Simulation summary

With DFT (r2SCAN), we obtain for BaCuAg (Pmma) a total spin moment per formula unit of 0.00 μB.
With DFT (r2SCAN), we obtain for BiZr3N2 (P63/mmc) a total spin moment of 0.00 μB/formula unit.
With DFT (r2SCAN), we obtain for K5Hg3F12 (P-62m) a magnetic moment of 1.0 μB/formula unit.
Calculations on gamma′-Ni3Al with OFR2 yield a total magnetic moment per formula unit of 0.79 μB.